DFT results

PbSnMgTe3 (Imm2); r2SCAN; unit-cell volume: 376.7 Å³; number of formula units Z: 2
Na1 Se1 Tl1 (Pnma); r2SCAN; unit-cell volume (Z = 4): 327.4 Å³